formula  symmetry  functional  result
BaCd2  Imma  r2SCAN  unit-cell volume (Z = 4) 382.1 Å³
BaSrSi4  Immm  PBEsol  unit-cell volume (12 atoms) 281.2 Å³
orthorhombic Ti3Sn  Cmcm  PBEsol  unit-cell volume (Z = 4) 277.4 Å³
trigonal Sc2S3  P-3m1  rev-vdW-DF2  unit-cell volume (5 atoms) 106.6 Å³; volume per atom 21.32 Å³
monoclinic TiSi2O6  C2  CHGNet 0.3.0 (machine-learned potential)  unit-cell volume 288.0 Å³; number of formula units Z 2
orthorhombic NbNiAl2  Pmmn  optB86b-vdW  unit-cell volume 117.4 Å³; number of formula units Z 2
Cd4Zn2Se2Te3S  P1  PBEsol  unit-cell volume (Z = 1) 337.9 Å³
L12 TaIr3  Pm-3m  MS2  unit-cell volume (4 atoms) 58.30 Å³